{"formula": "monoclinic As1 Li2 Sb1 Te4", "sg": "No. 8", "xc": "r2SCAN+rVV10", "cell volume [Å³]": 430.2, "number of atoms in the cell": 16}
{"formula": "tetragonal N3 V4", "sg": "No. 139", "xc": "PET-MAD-S 1.6 (machine-learned potential)", "cell volume [Å³]": 130.6, "number of atoms in the cell": 14}
{"formula": "trigonal Cd3 S3 Se1 Zn1", "sg": "No. 156", "xc": "DFT-PBEsol", "cell volume [Å³]": 192.7, "number of formula units Z": 1}
{"formula": "orthorhombic Na5 P2 Rb1", "sg": "No. 71", "xc": "LAK", "cell volume [Å³]": 472.5, "number of formula units Z": 2}
{"formula": "K2ZrTeO6", "sg": "Fm-3m", "xc": "DFT-PBEsol", "cell volume (40 atoms) [Å³]": 520.1}
{"formula": "cubic Ba2 O6 Sn1 Ti1", "sg": "No. 225", "xc": "rigid-ion Morse (force field)", "cell volume [Å³]": 536.0, "number of atoms in the cell": 40}
{"formula": "rhombohedral Cd3 Hg2 S7 Zn2", "sg": "No. 160", "xc": "DFT-r2SCAN", "cell volume (hexagonal axes, Z = 3) [Å³]": 1001, "volume per atom [Å³]": 23.84}
{"formula": "trigonal Ir1 Ru1", "sg": "No. 164", "xc": "SevenNet-l3i5 (machine-learned potential)", "cell volume [Å³]": 113.8, "number of atoms in the cell": 8, "volume per atom [Å³]": 14.22}
{"formula": "orthorhombic P2 Pd1 S6", "sg": "No. 53", "xc": "DFT-PBEsol", "cell volume [Å³]": 394.4, "number of atoms in the cell": 18, "volume per atom [Å³]": 21.91}
{"formula": "CuIn5", "sg": "P4/mmm", "xc": "DFT-r2SCAN", "cell volume (Z = 1) [Å³]": 138.8}
{"formula": "rhombohedral As2 Ir1 Mg1", "sg": "No. 160", "xc": "DFT-PBE", "cell volume (hexagonal axes, Z = 3) [Å³]": 287.4}
{"formula": "monoclinic Cu2 Hg1 In2 S5", "sg": "No. 8", "xc": "r2SCAN+rVV10", "cell volume [Å³]": 436.5, "number of formula units Z": 2}
{"formula": "LiCuClBr", "sg": "P3m1", "xc": "DFT-r2SCAN", "cell volume [Å³]": 86.05, "number of atoms in the cell": 4}
{"formula": "α-BiF₃", "xc": "DFT (LDA)", "cell volume [Å³]": 180.1, "number of formula units Z": 4}
{"formula": "rhombohedral Ag1 Sb2 Se4", "sg": "No. 166", "xc": "r2SCAN+D3(BJ)", "cell volume (hexagonal axes) [Å³]": 517.2, "number of formula units Z": 3}
{"formula": "O'3-NaMnO₂", "xc": "r2SCAN+U", "cell volume [Å³]": 86.32, "number of formula units Z": 2}
{"formula": "ScSb3Se4Te2", "sg": "Cm", "xc": "rev-vdW-DF2", "cell volume (Z = 2) [Å³]": 571.7}
{"formula": "orthorhombic In2 N3 Sc1", "sg": "No. 36", "xc": "DFT-r2SCAN", "cell volume [Å³]": 363.6, "number of atoms in the cell": 24}
{"formula": "orthorhombic Cl1 P1 Zn2", "sg": "No. 33", "xc": "DFT-r2SCAN", "cell volume (16 atoms) [Å³]": 351.7}
{"formula": "Y2ZrAs3", "sg": "I4/mmm", "xc": "DFT-PBEsol", "cell volume [Å³]": 266.0, "number of atoms in the cell": 12}
{"formula": "monoclinic Bi1 P2 Rb1 Se6", "sg": "No. 4", "xc": "PET-OMat-S (machine-learned potential)", "cell volume [Å³]": 613.7, "number of formula units Z": 2, "volume per atom [Å³]": 30.68}
{"formula": "tetragonal Cu2 Pt9 W1", "sg": "No. 123", "xc": "DFT-r2SCAN", "cell volume [Å³]": 176.4, "number of formula units Z": 1}
{"formula": "triclinic Li1 Se2 Si1", "sg": "No. 2", "xc": "r2SCANh", "cell volume [Å³]": 543.8, "number of formula units Z": 6}
{"formula": "orthorhombic As1 Cd1 Lu1 Se1", "sg": "No. 62", "xc": "r2SCAN+rVV10", "cell volume [Å³]": 389.9, "number of atoms in the cell": 16}
{"formula": "orthorhombic Al5 Co3 Lu2", "sg": "No. 72", "xc": "DFT-PBE", "cell volume [Å³]": 640.8, "number of formula units Z": 4}
{"formula": "hexagonal Cu1 In1 Y1", "sg": "No. 194", "xc": "OFR2", "cell volume [Å³]": 126.1, "number of atoms in the cell": 6, "volume per atom [Å³]": 21.02}
{"formula": "YScInN3", "sg": "P3m1", "xc": "PET-OMAD-S (machine-learned potential)", "cell volume [Å³]": 75.80, "number of atoms in the cell": 6}
{"formula": "trigonal Al1 In1 N2", "sg": "No. 156", "xc": "DFT-PBE", "cell volume [Å³]": 53.02, "number of formula units Z": 1}
{"formula": "orthorhombic Hf2 O5 Ti1", "sg": "No. 29", "xc": "r2SCAN+U", "cell volume (Z = 4) [Å³]": 377.0}
{"formula": "TiPtSe2Te2", "sg": "P-3m1", "xc": "rev-vdW-DF2", "cell volume (Z = 1) [Å³]": 141.7}
{"formula": "tetragonal Cd1 Hg1 Se2", "sg": "No. 115", "xc": "PET-MAD-S 1.6 (machine-learned potential)", "cell volume [Å³]": 117.3, "number of formula units Z": 1}
{"formula": "RbZnSb3O6", "sg": "P3", "xc": "DFT-r2SCAN", "cell volume [Å³]": 228.7, "number of atoms in the cell": 11}